Simulation summary

hexagonal GeO2, Y dopant on a Ge site adjacent to a Hf dopant on a Ge site / DFT-r2SCAN (remark: Hf_Ge–Y_Ge(0) is lower with its parts further apart; Y_Ge can rearrange into a lower defect) / binding energy Eb (positive if bound) for (Hf_Ge-Y_Ge)× formed from Hf_Ge× + Y_Ge×: 0.19 eV
polar orthorhombic HfO2 [Pca21, #29], Mg dopant on a Hf site adjacent to a La dopant on a Hf site / DFT-r2SCAN / binding energy Eb (positive if bound) for (La_Hf-Mg_Hf)′′′ formed from La_Hf′ + Mg_Hf′′: -0.17 eV
wurtzite GaN [P63mc, #186], Li interstitial adjacent to a C dopant on a N site / DFT-HSE06 / binding energy Eb (positive if bound) for (C_N-Li_i)• formed from C_N× + Li_i•: 0.19 eV / binding energy Eb (positive if bound) for (C_N-Li_i)× formed from C_N′ + Li_i•: 0.68 eV
monoclinic ZrO2 [P21/c], Nb on Zr's site next to interstitial F / DFT-HSE06 (remark: Nb_Zr–F_i can rearrange into a lower defect; F_i can rearrange into a lower defect) / binding energy Eb (positive if bound) for Fermi energy at mid-gap: 0.28 eV / binding energy Eb (positive if bound) for Fermi energy at the conduction band edge: -0.01 eV
β-Si3N4, Si antisite on the N site adjacent to a B dopant on a Si site / PBE0 (remark: B_Si–Si_N can rearrange into a lower defect) / binding energy Eb (positive if bound) for (B_Si-Si_N)•• formed from B_Si× + Si_N••: 3.91 eV / binding energy Eb (positive if bound) for (B_Si-Si_N)• formed from B_Si× + Si_N•: 2.61 eV
zircon-type HfSiO4, Hf-site vacancy adjacent to a P dopant on a Si site / PBE0 (remark: P_Si–v_Hf can rearrange into a lower defect; v_Hf(-4) may not be converged) / binding energy Eb (positive if bound) for (P_Si-V_Hf)′′′ formed from P_Si• + V_Hf′′′′: 1.72 eV
4H-SiC, C-site vacancy adjacent to a Cl dopant on a C site / DFT-HSE06 (remark: Cl_C–v_C(-1) has rearranged away from the named sites) / binding energy Eb (positive if bound) for (Cl_C-V_C)′ formed from Cl_C× + V_C′: 2.90 eV
hexagonal La2O3, Zr dopant on a La site adjacent to a Si dopant on a La site / PBE0 (remark: the host may rearrange around Si_La–Zr_La(-2)) / binding energy Eb (positive if bound) for (Si_La-Zr_La)′′ formed from Si_La′ + Zr_La′: 0.76 eV
beta-Ga2O3, H interstitial adjacent to a Si dopant on a Ga site / DFT-HSE06 / binding energy Eb (positive if bound) for (Si_Ga-H_i)•• formed from Si_Ga• + H_i•: -0.30 eV / binding energy Eb (positive if bound) for (Si_Ga-H_i)× formed from Si_Ga• + H_i• + 2 e⁻: 0.08 eV
α-quartz SiO2 [P3221, #154], O-site vacancy adjacent to a F dopant on an O site / DFT-HSE06 (remark: the host may rearrange around F_O(0)) / binding energy Eb (positive if bound) for neutral pair from neutral constituents: 0.67 eV
hexagonal BN, N antisite on the B site adjacent to a Mg dopant on a B site / DFT-r2SCAN (remark: Mg_B–N_B(-2) has rearranged away from the named sites; some electrons of Mg_B–N_B(-2) may be the host's own; the host may rearrange around Mg_B–N_B(-2); the host may rearrange around N_B(-1)) / binding energy Eb (positive if bound) for (Mg_B-N_B)′′ formed from Mg_B′ + N_B′: 0.68 eV
zircon-type ZrSiO4, P dopant on a Si site adjacent to a La dopant on a Zr site / DFT-r2SCAN / binding energy Eb (positive if bound) for (La_Zr-P_Si)• formed from La_Zr× + P_Si•: 0.25 eV / binding energy Eb (positive if bound) for (La_Zr-P_Si)× formed from La_Zr′ + P_Si•: 0.48 eV / binding energy Eb (positive if bound) for (La_Zr-P_Si)′′ formed from La_Zr′ + P_Si′: 0.10 eV
ZB GaAs, O dopant on an As site adjacent to an As antisite on the Ga site / DFT-HSE06 (remark: the host may rearrange around O_As(-1)) / binding energy Eb (positive if bound) for (As_Ga-O_As)′ formed from As_Ga× + O_As′: 1.52 eV
diamond cubic Si [Fd-3m], In on Si's site next to interstitial Cu / DFT-HSE06 / binding energy Eb (positive if bound) for (In_Si-Cu_i)× formed from In_Si′ + Cu_i•: 0.55 eV
cubic diamond (C), Si at a substitutional site adjacent to Ge at a substitutional site / DFT-HSE06 / binding energy Eb (positive if bound) for Fermi energy at the valence band edge: -2.29 eV / binding energy Eb (positive if bound) for Fermi energy at mid-gap: -2.77 eV / binding energy Eb (positive if bound) for Fermi energy at the conduction band edge: -2.77 eV / binding energy Eb (positive if bound) for neutral pair from neutral constituents: -2.77 eV
α-Al2O3 [R-3c, #167], Al-site vacancy adjacent to a Mg dopant on an Al site / DFT-r2SCAN (remark: Mg_Al–v_Al(-4) may not be converged; Mg_Al–v_Al can rearrange into a lower defect; v_Al can rearrange into a lower defect) / binding energy Eb (positive if bound) for (Mg_Al-V_Al)′′′′ formed from Mg_Al′ + V_Al′′′: -1.15 eV
InGaZnO4 [P2/m, #10], Ga-site vacancy adjacent to a Li dopant on a Zn site, atomically ordered alloy / DFT-HSE06 (remark: Li_Zn–v_Ga(-4) can rearrange into a lower defect; Li_Zn–v_Ga(-4) may not be converged; Li_Zn–v_Ga can rearrange into a lower defect; v_Ga can rearrange into a lower defect) / binding energy Eb (positive if bound) for Fermi energy at the conduction band edge: -1.16 eV
HfZrO4 [Pc], Ga on Hf's site next to Sc on Hf's site, an ordered alloy / DFT-HSE06 (remark: the host may rearrange around Ga_Hf–Sc_Hf(+1); a lower state of Ga_Hf–Sc_Hf(+1) may be missing; the host may rearrange around Ga_Hf(+1)) / binding energy Eb (positive if bound) for (Ga_Hf-Sc_Hf)• formed from Ga_Hf• + Sc_Hf×: 1.06 eV
wurtzite AlN [P63mc, #186], H interstitial adjacent to a Zn dopant on an Al site / DFT-HSE06 / binding energy Eb (positive if bound) for (Zn_Al-H_i)• formed from Zn_Al× + H_i•: 0.48 eV / binding energy Eb (positive if bound) for (Zn_Al-H_i)× formed from Zn_Al′ + H_i•: 1.29 eV / binding energy Eb (positive if bound) for (Zn_Al-H_i)′′ formed from Zn_Al′ + H_i′: -0.40 eV